First-principles data

FeCr$_2$Te$_4$ (C2/m) by phonons alone in PBEsol, with the spins held in order, at 300 K (remark: relaxed again to an a axis 8% shorter than its try's) -> phonon-limited mean free path of electrons at 300 K 5.2 nm, phonon-limited resistivity at 300 K 88.17 μΩ cm